First-principles data

| Crystal | Space group | System | Theory | Remark | Result | measured |
|---|---|---|---|---|---|---|
| In3Au5 | Cmmm, #65 | - | r2SCAN meta-GGA | - | Au-5d N(EF) per eV per Au atom 0.098; In-5s N(EF) per eV per In atom 0.22; In-5p N(EF) per eV per In atom 0.26 | - |
| UPa2LiO8 | F222, #22 | - | r2SCAN meta-GGA | - | m*_DOS (electrons) 17 m₀; effective conduction band density of states (300 K) 1.7e+21 per cm³; splitting between the lowest CB and the next like-spin CB 0.00 eV; separation between the spin-up and spin-down conduction band minima 0.32 eV; hole effective mass mh* 23 m₀; mdh* 11 m₀ | - |
| Zn2Ga8Al3 | Cmmm | - | r2SCAN meta-GGA | - | electric field gradient Vzz at Zn 0.92 ×10²¹ V/m²; EFG asymmetry (Zn) 0.46; size of the Zn NMR quadrupolar coupling CQ 2.70 MHz; highest Zn NQR frequency 0.780 MHz | - |
| SnBeN2 | Pna2_1, #33 | - | r2SCAN meta-GGA | - | electron effective mass along c 0.23 m₀; electron effective mass me* along the b direction 0.23 m₀; electron mass parallel to the a-axis 0.27 m₀ | - |
| Cd(BH4)2 (cadmium borohydride) | P4_2nm, #102 | hole-type charge carriers | r2SCAN+SOC | - | thermopower at 900 K for a doping level of 1e+18 cm⁻³ 836 μV K⁻¹; thermopower at 900 K for a doping level of 1e+19 cm⁻³ 638 μV K⁻¹; thermopower at 900 K for a doping level of 1e+20 cm⁻³ 440 μV K⁻¹; thermopower at 900 K for a doping level of 1e+21 cm⁻³ 245 μV K⁻¹ | - |
| Zr6GeSb | P-4, #81 | - | r2SCAN meta-GGA | - | calculated band gap Eg 0.00 eV | - |
| SnAu2Sr | P6_3/mmc, #194 | - | r2SCAN meta-GGA | - | energy width ΔE of the hyperbolic window 0.26 eV; absorptive part ε2 of the interband dielectric function averaged from 800 to 2500 nm 26 | - |
| Sr4Zn3Ge | Pmm2 | - | r2SCAN meta-GGA | - | cell volume per atom 30.9 Å3/atom | - |
| Ac2SrS2H4 | I4/mmm, #139 | (100) facet, 8.3 Å film | vdW-DF-cx | - | surface electron affinity 2.62 eV | - |
| Al9LaCa2 | C2/m, #12 | V(Ca)^0, 36-atom cell | DFT (PBEsol) | - | near-Fermi-level density of states (DOS, window half-width ≈ 0.4 eV) 0.469 states/eV per atom | - |
| ordered CsK0.5Na0.5Se | Ibam, #72 | - | r2SCAN+rVV10 | - | mean Bader atomic volume of cesium 41.5 Å3; mean Bader atomic volume of potassium 21.2 Å3; mean Bader atomic volume of sodium 10.5 Å3; mean Bader atomic volume of selenium 49.4 Å3 | - |
| Au3GeSb | P-1 | (010) surface, 18.7 Å film | DFT (PBEsol) | doubtful | near-Fermi-level density of states (DOS, window half-width ≈ 0.2 eV) 0.376 states/eV per atom | - |
| SiP2O7 (silicon pyrophosphate) | P6_3/m, #176 | +1% biaxial strain in the (0001) plane | DFT (PBEsol) | - | lattice parameter a 4.786 angstrom; unit-cell parameter c 12.02 angstrom; ρ_calc 2.813 g cm⁻³; ⟨dNN⟩ 1.551 angstrom; distance from phosphorus to the closest atom in its first coordination shell 1.521 angstrom; longest P–neighbour distance in the first coordination sphere 1.569 angstrom | unstrained SiP2O7 (AIII, monoclinic, P21/c): density 3.046 g/cm³ (single crystal, X-ray density, X-ray diffraction) |
| In4AuRhSr2 | Amm2, #38 | - | r2SCAN meta-GGA | - | electric field gradient Vzz at Rh 5.00 ×10²¹ V/m² | - |
| orthorhombic dicalcium silicide | - | P(Si) | r2SCAN with HSE06 band edges | further charges may be stable | trap level Et − Ev (1+/0) 0.70 eV; trap depth Ec − Et (1+/0) 0.01 eV | - |
| K2BiBO6C | R-3m, #166 | - | r2SCAN+rVV10 | - | energy separation to the next conduction band at the CBM 0.59 eV; minimum VB1–VB2 splitting over states near the VBM 0.07 eV; mh* along the lightest direction 1.63 m₀; abs(Ev↑ − Ev↓) 0.00 eV; VB1–VB2 splitting at the VBM 0.08 eV | - |